Formula & Space group & Case & Theory & Magnetic moment [μB/atom] \\
\hline
Cu₂Ge₂O₅ & Cc & - & r2SCAN meta-GGA & 0.00 \\
PbSc2Se4 & P2/m & - & HSE06 hybrid DFT & 0.00 \\
AlGeP & P3m1 & - & r2SCAN meta-GGA & 0.00 \\
Ti3NbMoGe3 & P4mm & - & rMS-RPBEl & 0.21 \\
Hf₂FeAl & P4/mmm & - & r2SCAN meta-GGA & 0.00 \\
TiTaO4 & P21212 & - & DFT (PBEsol) & 0.15 \\
EuAg & Pnma & - & r2SCAN meta-GGA & 3.69 \\
CoPtZnAl & F4̄3m & - & r2SCAN meta-GGA & 0.00 \\
Y₈V₇O₂₈(PO₄) & I4̄ & - & B3LYP & 0.00 \\
C16H10CuN12 & P-1 & - & r2SCAN+rVV10 & 0.03 \\
Mn₂AlB₂ & P4/mbm & - & r2SCAN meta-GGA & 0.00 \\
MnGaSn & I4/mmm & opposite spins on successive (110) layers & MN15-L & 0.00 \\
Na₃VH₆ & R3̄ & constrained to the Na₃CrH₆ lattice & DFT (PBEsol) & 0.20 \\
LuCuZnAs2 & P3m1 & - & r2SCAN meta-GGA & 0.00 \\
SrIrO4 & Pbcm & - & r2SCAN meta-GGA & 0.00 \\
CuMg₄O₅ & P1̄ & - & r2SCAN+U+rVV10 & 0.00 \\